r2SCAN+D3(BJ) gives Se2S (space group P21) a hole mass (harmonic mean over directions) of 0.974 m_e. DFT-PBEsol predicts that lithium strontium arsenide (Li4SrAs2) (space group No. 166) has a hole mass (harmonic mean over directions) of 0.339 m_e, a shear modulus (Hill average) of 33.85 GPa, a Young's modulus (Hill average) of 78.97 GPa, an elastic constant C11 of 96.97 GPa and an elastic constant C12 of 16.78 GPa.